DFT results

formula; space group; method; Bader volume averaged over Co sites [Å³]; Bader volume averaged over Ni sites [Å³]; Bader volume averaged over Cu sites [Å³]
CoNi6Cu2; P-6m2; DFT (r2SCAN); 10.3; 11.0; 10.7